Ti6Nb5Pd [Immm, no. 71] by r2SCAN → mean Bader charge (Ti) 0.88 e, mean Bader charge (Nb) -0.69 e, mean Bader charge (Pd) -1.84 e
Co7Al [P-6m2, no. 187] by r2SCAN → volume 10.9 Å³/atom
Ag3Al5 [Cm, no. 8] by r2SCAN → density 5.83 g/cm³, energy above competing phases 11 meV/atom, cohesive energy 3.34 eV/atom, states at Fermi level 0.22 per eV per atom
CaZr4S8 [R-3m, no. 166] by r2SCAN → bulk modulus 46 GPa
GdCo2Si2 [I4/mmm, no. 139] by r2SCAN → volume 14.6 Å³/atom
normal spinel magnesium orthostannate by r2SCAN → strongest infrared line 390 cm-1, strongest infrared line's intensity 2542 km/mol, total infrared intensity 4280 km/mol, highest polar longitudinal frequency 741 cm-1
V4GaB [P4/mcc, no. 124] by LDA → density of states within about 0.4 eV of the Fermi level 0.687 states/eV per atom
Ti3SnN2 [P63/mmc, no. 194] by r2SCAN → electrons per atom (filled shells, Ti 3d) 2.7, band centre from the Fermi level (filled shells, Ti 3d) -3.04 eV, electrons per atom (filled shells, Sn 5s) 1.4, band centre from the Fermi level (filled shells, Sn 5s) -8.20 eV, electrons per atom (filled shells, Sn 5p) 2.8, band centre from the Fermi level (filled shells, Sn 5p) -4.18 eV
CsRbRuO4 [P21/m] by r2SCAN → energy above hull 19 meV/atom, cohesive energy 4.20 eV/atom, density 4.32 g/cm³
Sm2Au10Al13 [I-4m2, no. 119] by r2SCAN → volume 19.0 Å³/atom
Au2SnTe [P21/m, no. 11] by r²SCAN+rVV10 → states at Fermi level with spin-orbit coupling 0.27 per eV per atom
Y3NiO6 [P-1, no. 2] by r²SCAN+U → density 5.43 g/cm³, energy above competing phases 74 meV/atom